At the r2SCAN meta-GGA level, rhombohedral LiCa3PtO6 in R-3c shows an energy above hull (E_hull) of 0.0 meV/atom, a crystal binding energy relative to isolated atoms of 5.08 eV per atom, a density of states at the Fermi level of 0.38 per eV per atom, a bare Sommerfeld coefficient of 9.8 mJ/(mol K²), a density of 5.27 g/cc and a formation enthalpy with spin-orbit coupling of -2.315 eV per atom. At the r2SCAN meta-GGA level, hexagonal V4SiC2P in P-6m2 shows an energy above hull (E_hull) of 32 meV/atom, a crystal binding energy relative to isolated atoms of 5.92 eV per atom, a density of states at the Fermi level of 0.56 per eV per atom, a bare Sommerfeld coefficient of 10.48 mJ/(mol K²) and a density of 5.35 g/cc. At the r2SCAN meta-GGA level, orthorhombic TiAuSi in Pnma shows an energy above hull (E_hull) of 48 meV/atom, a crystal binding energy relative to isolated atoms of 4.74 eV per atom, a density of states at the Fermi level of 0.61 per eV per atom, a bare Sommerfeld coefficient of 4.29 mJ/(mol K²), a density of 9.60 g/cc and a formation enthalpy with spin-orbit coupling of -0.514 eV per atom. At the r2SCAN meta-GGA level, rhombohedral Zr2FeAl3 in R-3m shows an energy above hull (E_hull) of 6 meV/atom, a crystal binding energy relative to isolated atoms of 4.97 eV per atom, a density of states at the Fermi level of 0.74 per eV per atom, a bare Sommerfeld coefficient of 10.38 mJ/(mol K²) and a density of 5.20 g/cc. At the r2SCAN meta-GGA level, hexagonal LaCoNiH6 in P-6m2 shows an energy above hull (E_hull) of 46 meV/atom, a crystal binding energy relative to isolated atoms of 3.43 eV per atom, a density of states at the Fermi level of 0.18 per eV per atom, a bare Sommerfeld coefficient of 3.87 mJ/(mol K²) and a density of 5.73 g/cc. According to r2SCAN meta-GGA, Ca5FePb3 in P63/mcm has an energy above hull (E_hull) of 245 meV/atom, a crystal binding energy relative to isolated atoms of 2.99 eV per atom, a density of states at the Fermi level of 0.46 per eV per atom, a bare Sommerfeld coefficient of 9.72 mJ/(mol K²), a density of 5.53 g/cc and a formation enthalpy with spin-orbit coupling of -0.406 eV per atom. According to PET-OMAD-S (machine-learned potential), tetragonal ordered MgS0.2Te0.8 in I-4m2 has a frequency of the lowest Γ-point optical mode (negative values denote imaginary frequencies) of 37.22 cm-1, an orientation-averaged linear thermal expansion coefficient α_L(300 K) of 2.825 10⁻⁶/K, a Grüneisen parameter at room temperature of 0.255, a heat capacity C_p at room temperature of 46.58 J/(mol K) and a 298.15 K entropy of 74.92 J/(mol K). According to r2SCAN meta-GGA, monoclinic Sr4Ca3Zn2 in C2/m has an energy above hull (E_hull) of 42 meV/atom, a crystal binding energy relative to isolated atoms of 1.89 eV per atom, a density of states at the Fermi level of 0.77 per eV per atom, a bare Sommerfeld coefficient of 16.29 mJ/(mol K²) and a density of 2.66 g/cc. According to PBEsol+DMFT, tetragonal TiAu4 in I4/m (-1.5% strain applied along the [100] axis) has a linear specific heat coefficient γ of 9.025 mJ/(mol K²). At the r2SCAN meta-GGA level, trigonal RbZn2F6 in P-31m shows an energy above hull (E_hull) of 42 meV/atom, a crystal binding energy relative to isolated atoms of 3.41 eV per atom, a density of states at the Fermi level of 0.44 per eV per atom, a bare Sommerfeld coefficient of 9.36 mJ/(mol K²) and a density of 3.73 g/cc. According to PBEsol+DMFT, rhombohedral Hf2Zr2TiS10 in R3m has a linear specific heat coefficient γ of 7.25 mJ/(mol K²). According to r²SCAN, harmonic, η-Hf3N2 in R-3m has a vibrational entropy S_vib at 298 K (r2SCAN) of 124.5 J/(mol K), a maximum Γ-point phonon frequency ω_max (r²SCAN, no non-analytic term correction) of 519 cm-1, a r2SCAN imaginary soft-mode frequency (most negative value, 0 if none) of 0 cm-1, a lowest zone-center optical phonon frequency from r2SCAN (imaginary modes shown as negative) of 96 cm-1, a mode-averaged phonon frequency ω_avg from the r2SCAN meta-GGA of 282 cm-1 and a r2SCAN ZPE of 52.5 meV/atom.